Computed values

At the r²SCAN level, Lu2Ti2O7 [C2/m] shows a Pugh's ratio B/G of 3.11, a longitudinal speed of sound of 5.77 km s⁻¹, a S-wave velocity VS of 2.74 km s⁻¹, an average sound velocity of 3.08 km s⁻¹, a θD of 379 K and a minimum lattice contribution to the thermal conductivity of 1.1 W m-1 K-1.